Calculated properties

Compound, Symmetry, Theory, Remark, Result
Cu2GeTe3 (copper germanium telluride), Imm2, HSE06, -, unit-cell volume (Z = 2) 325.3 Å³
Li2AcBSe2S2, Fmm2, PET-OMat-S+D3(BJ) (machine-learned potential), -, volume of the unit cell 615.8 Å³; number of formula units Z 4
A15 trimolybdenum silicide, Pm-3n, PET-OMAD-S (machine-learned potential), -, cell volume V 114.8 Å³; number of formula units Z 2
CaFe2CmO6, P-1, r²SCAN+U, -, unit cell volume 226.6 Å³; number of atoms in the cell 20
Pt2Ge3, Pnma, r²SCAN, -, conventional cell volume (20 atoms) 352.4 Å³; volume per atom 17.62 Å³
TiRu2Ge, Fm-3m, optB88-vdW, -, conventional cell volume (16 atoms) 225.8 Å³
AgCs5Si3Te9, P213, r²SCAN+rVV10, -, cell volume V 3097 Å³; number of atoms in the cell 72
Ni2SmGe, Pnma, PBE, -, unit cell volume 264.0 Å³; number of formula units Z 4
Nb6Zn7, R-3m, SevenNet-0 (machine-learned potential), -, "volume of the unit cell (hexagonal axes, 39 atoms) 618.6 Å³"
Au2RaBr6, Immm, HSE06, doubtful: it relaxed to a cell whose proportions differ from the given one's by over 8%, cell volume 608.4 Å³; number of atoms in the cell 18
Ru2Co2Pt3Ge2Si2, P3m1, MACE-MPA-0 (machine-learned potential), -, unit cell volume 163.8 Å³; number of atoms in the cell 11
Au2AgCuIn2, P-4m2, r²SCAN+rVV10, -, cell volume 123.7 Å³; number of formula units Z 1
AlSb (aluminum antimonide), Pmmn, PBE, -, unit cell volume 95.21 Å³; number of formula units Z 2
InCu5Sc12, Immm, r²SCAN, -, unit cell volume 740.5 Å³; number of formula units Z 2; volume per atom 20.57 Å³
TiPO4 (titanium(III) phosphate), I41/amd, r²SCAN, -, cell volume 243.6 Å³; number of atoms in the cell 24; volume per atom 10.15 Å³
SnCu4SiO8, P2/m, PBE, -, conventional cell volume (14 atoms) 149.7 Å³; volume per atom 10.69 Å³
ZnK4As2, R-3m, r²SCAN+rVV10, -, "unit cell volume (hexagonal axes, 21 atoms) 748.6 Å³"
RuRh4Al5, P4/mmm, PET-MAD-S 1.6 (machine-learned potential), -, volume of the unit cell 132.5 Å³; number of atoms in the cell 10; volume per atom 13.25 Å³
FeCo2, C2/c, PBEsol, -, cell volume V (12 atoms) 128.3 Å³
RbCsCl2, P-3m1, MACE-MPA-0 (machine-learned potential), -, volume of the unit cell 159.8 Å³; number of formula units Z 1; volume per atom 39.96 Å³
wurtzite HgSe, P63mc, PET-OMAD-S (machine-learned potential), -, volume of the conventional unit cell (Z = 2) 115.3 Å³
ZrTaRe2, Fm-3m, r²SCAN, -, cell volume (Z = 4) 270.4 Å³
Bi3Sb, R3m, vdW-DF-cx, -, unit cell volume (hexagonal axes) 402.7 Å³; number of atoms in the cell 12
MgCaSrS3, C2/c, LDA, -, volume of the unit cell 516.7 Å³; number of atoms in the cell 24